monoclinic KCeSiS4 (space group P21); r2SCAN+rVV10 and HSE06 (remark: signs depend on the cell's orientation); piezoelectric strain coefficient (d34) -4.5 pC/N; piezoelectric strain coefficient (d36) 3.0 pC/N
PdNiIn2Bi (space group P3m1), neutral Ni interstitial, 30-atom cell, from the pure elements; AM05 (remark: doubtful: it includes the strain energy of another functional's geometry); formation energy 0.38 eV
rhombohedral BaHf(BO3)2 (space group R-3c), Hf antisite on the Ba site (Hf_Ba), optimal growth conditions for forming the defect; r2SCAN with HSE06 band edges; formation energy with Fermi level at valence band top (charge +2) -3.92 eV; formation energy with Fermi level at valence band top (charge 0) 4.84 eV; formation energy with Fermi level at valence band top (charge -1) 10.04 eV; formation energy with Fermi level at valence band top (charge -2) 15.40 eV; formation energy with Fermi level at valence band top (charge -3) 21.45 eV
monoclinic Hf2NiSi2 (space group C2/m), ε_biax = -2.4% in the (001) plane; HSE; density of states within about 0.2 eV of the Fermi level 0.372 states/eV per atom; energy relative to the unstrained cell 18.64 meV/atom; mean in-plane stress, positive in tension -8.520 GPa
monoclinic AgOCN (silver(I) cyanate) (space group P21/m), holes; r2SCAN + spin-orbit coupling; Seebeck coefficient at 300 K (doping 1e+18 per cm³) 657 μV/K; Seebeck coefficient at 300 K (doping 1e+19 per cm³) 459 μV/K; Seebeck coefficient at 300 K (doping 1e+20 per cm³) 264 μV/K; Seebeck coefficient at 300 K (doping 1e+21 per cm³) 95 μV/K
orthorhombic Cu5Ag3 (space group Amm2); M11-L; density of states within about 0.2 eV of the Fermi level 0.259 states/eV per atom
tetragonal Rb2PdI4 (space group P4/mmm); r2SCAN+rVV10; electron density of states mass 1.0 m_e; effective density of conduction states at 300 K 2.5e+19 per cm³; distance to the next conduction band 3.99 eV; hole mass 0.90 m_e; hole density of states mass 1.3 m_e; effective density of valence states at 300 K 3.6e+19 per cm³
tetragonal CuAu4Zn5 (space group P4/mmm); r²SCAN; plasma frequency 8.33 eV; rms Fermi velocity 13.3 ×10⁵ m/s; resistivity times mean free path 9.64 ×10⁻¹⁶ Ω m²; lowest plasma frequency 7.84 eV; highest plasma frequency 8.56 eV; resistivity times mean free path along best axis 9.04 ×10⁻¹⁶ Ω m²
KFe3(CO3)4 (space group C2); r2SCAN+U shifted to the HSE06 gap; refractive index at 589 nm (at 43° from a) 1.78; refractive index at 589 nm (at 23° from c) 1.85; refractive index at 589 nm (along b) 1.97
monoclinic In2TeSe2 (space group C2/m), holes; r2SCAN + spin-orbit coupling (remark: The undoped crystal's own electrons and holes change the coefficient by 10 μV/K or more up to 10¹⁸ per cm³ at 600 K and up to 10¹⁹ at 900 K, and the second set's often at heavier doping and lower temperature too. Those values, of which some even have their sign reversed, hang on the gap, and on giving electrons and holes the same relaxation time. r2SCAN usually makes a gap too narrow. HSE06 gives these bands a gap of 0.91 eV); Seebeck coefficient at 900 K (doping 1e+18 per cm³) -52 μV/K; Seebeck coefficient at 900 K (doping 1e+19 per cm³) 353 μV/K; Seebeck coefficient at 900 K (doping 1e+20 per cm³) 226 μV/K; Seebeck coefficient at 900 K (doping 1e+21 per cm³) 59 μV/K
monoclinic BaZnGaF7 (space group P21/c), F-site vacancy (V_F), on the 4e position, fractional coordinates 0.02, 0.52, 0.73; DD-RSH-CAM (remark: further charges may be stable); transition level above valence band (+1/-1) 8.69 eV; transition level below conduction band (+1/-1) 2.90 eV
tetragonal Ba4SbAsO (space group I4mm); r²SCAN (remark: signs depend on the cell's orientation); second-harmonic coefficient (d33) 38.0 pm/V; second-harmonic coefficient (d31) -17.2 pm/V
tetragonal ScNi2Pt (space group P4/mmm); r²SCAN; magnetisation 0.14 T; spin polarisation at Fermi level -74 %
trigonal Fe3Al2Ge (space group P-3m1); r²SCAN (remark: doubtful); computed band gap 0.00 eV
CuMg2V2O8 (space group P21/c); r2SCAN shifted to the HSE06 gap; refractive index at 589 nm (at 9° from a) 1.98; refractive index at 589 nm (along b) 2.08; refractive index at 589 nm (nearly perpendicular to the ab plane) 2.13
monoclinic RbNaHfS3 (space group C2/c); r2SCAN+rVV10 shifted to the HSE06 gap; refractive index at long wavelengths 2.11; electronic permittivity 4.46; refractive index at 589 nm 2.22; birefringence at long wavelengths 0.144; birefringence at 589 nm 0.196; Abbe number 12
L12 hafnium trialuminide; r²SCAN; net magnetic moment 0.00 μB per atom
Zr3CoRu2 (space group P4/mmm); r²SCAN; interband ε2 (0.5 eV) 39; interband ε2 (0.75 eV) 27; interband ε2 (1 eV) 24; interband ε2 (1.25 eV) 23; interband ε2 (1.5 eV) 25; interband ε2 (2 eV) 20
rhombohedral Y2ZrGeTe6 (space group R-3m); r2SCAN+rVV10; formation energy -1.08 eV per atom
orthorhombic SiOS (space group P212121), (120) surface plane; r2SCAN+D4; surface energy 1.13 J/m²
hexagonal Sc6PtTe2 (space group P-62m); SCAN+rVV10 (remark: doubtful: it includes the strain energy of another functional's geometry); formation energy -1.02 eV per atom
CuNiCoSnS4 (space group P-421m); r2SCAN+rVV10; formation energy -0.42 eV per atom
rhombohedral TaW4 (space group R-3m); r²SCAN; volume 16.2 Å³ per atom
antifluorite Ir2P(110) deposited on tetragonal CuBSe2(101); r2SCAN+rVV10 (remark: this method failed a lab check: work of separation); work of separation 1.93 J/m²
Ti3C2Cl2 contact to ML BiOI; r2SCAN+rVV10 with HSE06 band edges (remark: this method failed a lab check: a barrier's change between two contacts, against spectra); hole barrier 2.153 eV
cubic TiRu(110) deposited on cubic ZrO2(111); r2SCAN+rVV10 (remark: this method failed a lab check: work of separation); work of separation 2.21 J/m²
monoclinic AgBS2 (space group C2/c); PET-OMat-S+D3(BJ) (machine-learned potential); lowest optical phonon at the zone centre (negative if imaginary) 46.38 cm⁻¹
orthorhombic FeAlO3 (space group Pnma); r²SCAN; mean spins with what they induce (Fe) 4.84 μB
orthorhombic Ca5In2Sb6 (space group Pbam); r2SCAN+rVV10; mean on site force constant (Ca) 58 N/m; mean on site force constant (In) 105 N/m; mean on site force constant (Sb) 92 N/m
RhBO3 (space group R-3c), at 600 K; r²SCAN; frequency below which heat is carried in 100 nm grains (50%) 142 cm-1; frequency below which heat is carried in 100 nm grains (90%) 271 cm-1
tetragonal Ba2Sc2O5 (space group P4/mmm), electrons; r2SCAN + spin-orbit coupling; Seebeck coefficient at 300 K (doping 1e+18 per cm³) -454 μV/K; Seebeck coefficient at 300 K (doping 1e+19 per cm³) -260 μV/K; Seebeck coefficient at 300 K (doping 1e+20 per cm³) -97 μV/K; Seebeck coefficient at 300 K (doping 1e+21 per cm³) -23 μV/K
tetragonal Ba4PdP2 (space group I-42d); r²SCAN; powder d 23.1 pm/V; largest d with pump and harmonic polarised alike 31.5 pm/V; Miller ratio 0.022 pm/V